Computed values

According to DFT-HSE06, Mg4TiN4 (P-1) has a computed least direct gap of 2.90 eV and a computed band gap with spin-orbit coupling of 2.78 eV. At the DFT-HSE06 level, diffusion of the B_C-Va_C complex in diamond-cubic carbon (Fd-3m) (-2 charge state, unpaired electrons: 1) shows a migration barrier (in all three dimensions) of 3.72 eV and a top of the highest hop in which the guest moves of 1.00 eV. At the DFT-r2SCAN level, VPdPt14 (P4/mmm) shows a states at the Fermi level of 1.37 per eV per atom. According to DFT-r2SCAN, CaRhPt2B (P4/mmm) has a volume of 15.1 Å³ per atom. According to r2SCAN+U, Rb2SrPuO4 (P2/m) has an energy above hull of 0.0 meV/atom and a density of 6.33 g/cm³. According to DFT-HSE06, the inner-shell 4f7/2 electrons of W atoms in tungstenite (tungsten disulfide) (P63/mmc) has a binding energy from the valence band top of 32.31 eV. At the r2SCAN+U level, Ba3Fe2InO9 (P-3m1) shows a volume of 13.1 Å³ per atom. At the DFT-r2SCAN level, Cs2SrCaCl6 (Fm-3m) shows a lowest optical phonon at the zone centre (negative if imaginary) of -35.73 cm⁻¹. At the DFT-r2SCAN level, TiRhCuZn (I-4m2) shows a resistivity times mean free path along worst axis of 64.8 ×10⁻¹⁶ Ω m². At the DFT-r2SCAN level, La2GaSi (P21/m) shows a field gradient Vzz (Ga) of 4.50 ×10²¹ V/m², a field gradient's asymmetry (Ga) of 0.99, a quadrupole coupling size (Ga) of 18.6 MHz, a highest NQR line (Ga) of 10.7 MHz, a field gradient Vzz (Si) of -1.97 ×10²¹ V/m² and a field gradient's asymmetry (Si) of 0.91. According to r2SCAN+rVV10, C16H6N4O4 (P21) has an energy above hull of 483 meV/atom, a cohesive energy of 5.53 eV/atom and a density of 1.69 g/cm³. According to DFT-r2SCAN, Sr2Au4Ge3Bi (P-4m2) has a permittivity at 633 nm (ε1) of -1.4 and a permittivity at 633 nm (ε2) of 12. According to r2SCAN+rVV10, CuInGa4Te8 (P-42m) (absolute temperature 300 K) has a frequency below which heat is carried (50%) of 32 cm-1 and a frequency below which heat is carried (90%) of 65 cm-1. At the DFT-r2SCAN level, BaSi4O9 (P-6c2) shows a strongest Raman line of 583 cm-1, a strongest Raman line percent of area of 21, a strongest Raman line efficiency of 15 ×10⁻⁹ per cm per sr, a total Raman efficiency of 68 ×10⁻⁹ per cm per sr and a mean electronic permittivity of 2.75. According to SCAN, ZrIrZnIn (F-43m) has a computed band gap of 0.00 eV. According to DFT-r2SCAN, LaNi2Pt3 (P6/mmm) has a volume of 16.8 Å³ per atom.